cubic Ga1 Ir1 Mg1 Ti1 [F-43m] by DFT-r2SCAN => hole Fröhlich parameter αh 0.468, polaronic binding energy of a hole 13 meV, polaron mass for holes 0.91 m0, mean polar LO phonon energy 27 meV